Simulation summary

We ran r²SCAN+rVV10 on B2F6Te (space group C2, No. 5) and found that its density is 3.15 g/cm³ and its cohesive energy is 4.94 eV/atom.
When Co2Cu3Mo (space group P-6m2, No. 187) is calculated with MACE-MPA-0 (machine-learned potential), the volume is 12.3 Å³/atom.